2H-AuAlO₂ (No. 194), (10-11) surface plane, O (out of AuO) termination above Al, from the bulk band edges
functional: r2SCAN meta-GGA
CBM depth below vacuum: 5.71 eV

tetragonal Mn₂TiO₄ (No. 95), (110) surface plane, a half-occupied layer of Mn termination above O, from the bulk band edges
functional: r²SCAN+U
CBM depth below vacuum: 2.77 eV